crystal & space group & theory & result \\
\hline
Li$_{3}$Sm$_{2}$YTe$_{6}$ (lithium samarium yttrium telluride) & C2/m & r2SCAN+rVV10 shifted to the HSE06 gap & refractive index at 589 nm normal to the ab plane 3.03; refractive index n along [010] at λ = 589 nm 3.27; index of refraction along a at a wavelength of 589 nm 3.27 \\
cesium superoxide (CsO$_{2}$) & C2/m & r2SCAN shifted to the HSE06 gap & refractive index n along [010] at λ = 589 nm 1.71; n at 589 nm along the indicatrix axis 4° from the crystallographic c axis 1.89; RI at 589 nm (almost normal to the bc plane) 2.32 \\
PaNpVO6 & P-31c & r2SCAN shifted to the HSE06 gap & ordinary index n$_{o}$ at 589 nm (E ⊥ c) 2.43; refractive index along the c axis at 589 nm 2.35 \\
KCaCrBr$_{6}$ (potassium calcium chromium bromide) & P$\bar{3}$1c & r2SCAN+U+rVV10 shifted to the HSE06 gap & ordinary index n$_{o}$ at 589 nm (E ⊥ c) 1.90; refractive index along the c axis at 589 nm 1.88 \\
Sr6As2PI3 & C2/m & r2SCAN+rVV10 shifted to the HSE06 gap & refractive index at 589 nm normal to the ab plane 2.56; refractive index n along [010] at λ = 589 nm 2.62; index of refraction along a at a wavelength of 589 nm 2.62 \\
CsCuS$_{4}$ (cesium copper sulfide) & P2$_{1}$2$_{1}$2$_{1}$ & r2SCAN+rVV10 shifted to the HSE06 gap & index of refraction along a at a wavelength of 589 nm 2.79; refractive index n along [010] at λ = 589 nm 2.45; refractive index along the c axis at 589 nm 2.12 \\
GaAlS$_{3}$ (gallium aluminum sulfide) & P2$_{1}$/m & r2SCAN+rVV10 shifted to the HSE06 gap & n at 589 nm along the indicatrix axis 5° from the crystallographic c axis 2.38; refractive index n along [010] at λ = 589 nm 2.46; RI at 589 nm (almost normal to the bc plane) 2.47 \\
TlZnInS$_{3}$ (thallium zinc indium sulfide) & P2$_{1}$/m & r2SCAN+rVV10 shifted to the HSE06 gap & n at 589 nm along the indicatrix axis 28° from the crystallographic c axis 2.74; refractive index n along [010] at λ = 589 nm 2.82; index of refraction at 589 nm along a principal axis tilted 11° from a 2.94 \\